Calculated properties

Within r²SCAN, the mercury titanium telluride HgTiTe2 (space group P6_3/mmc, no. 194) is found to have a volume of 29.7 Å³/atom.